rhodium monoboride in I41md, No. 109 / BEEF-vdW / resistivity times mean free path, ρλ (in the basal plane): 18.05 10⁻¹⁶ Ω m² / resistivity times mean free path, ρλ (along c): 19.53 10⁻¹⁶ Ω m²
Mo2AlRh in P4/mmm, No. 123 / r²SCAN / resistivity times mean free path, ρλ (in the basal plane): 9.802 10⁻¹⁶ Ω m² / resistivity times mean free path, ρλ (along c): 11.97 10⁻¹⁶ Ω m²
CuNiSn in P4/nmm, No. 129 / GGA-PBEsol / resistivity times mean free path, ρλ (in the basal plane): 9.066 10⁻¹⁶ Ω m² / resistivity times mean free path, ρλ (along c): 7.316 10⁻¹⁶ Ω m² / Poisson's ratio (Hill average): 0.355 / longitudinal speed of sound in a polycrystal: 4.460 km/s / transverse speed of sound in a polycrystal: 2.116 km/s / elastic Debye temperature: 289.0 K
VZn2Ga in P4/mmm, No. 123 / r²SCAN / resistivity times mean free path, ρλ (in the basal plane): 17.27 10⁻¹⁶ Ω m² / resistivity times mean free path, ρλ (along c): 17.74 10⁻¹⁶ Ω m²
LaAg2Zn in R-3m, No. 166, at the lattice parameters of SrAg2Zn / r²SCAN / resistivity times mean free path, ρλ (in the basal plane): 9.713 10⁻¹⁶ Ω m² / resistivity times mean free path, ρλ (along c): 19.16 10⁻¹⁶ Ω m²